First-principles data

At the DFT-PBEsol level, Ni4PtMn5 (P4/mmm) (remark: another spin order may be lower) shows a magnetic moment per formula unit of 21.48 μB.
At the DFT-r2SCAN level, V7Sc4C9 (Cm) shows a total spin moment of 0.00 μB per formula unit.
According to DFT-r2SCAN, WOI3 (Immm) has a total spin moment per formula unit of 0.00 μB.
At the r2SCAN+rVV10 level, LaNaGeSe4 (Ama2) shows a total magnetic moment of 0.00 μB/formula unit.
At the DFT-r2SCAN level, LaScHfO5 (P21/c) shows a total spin moment of 0.00 μB per formula unit.
According to DFT-r2SCAN, Ru3H (P-3m1) has a total magnetic moment of 0.00 μB per formula unit.
According to r2SCAN+D4, GeBr3 (C2/m) has a magnetic moment of 0.00 μB/formula unit.
According to DFT-r2SCAN, Zr5BBi3 (P63/mcm) has a total magnetic moment of 0.00 μB per formula unit.